Task: estimate the r2SCAN meta-GGA result for the thorium nickel carbide Th2NiC2 in I4/mmm.
Answer: minimum over directions of the r2SCAN phonon-limited resistivity ρ at 300 K 21.03 μΩ cm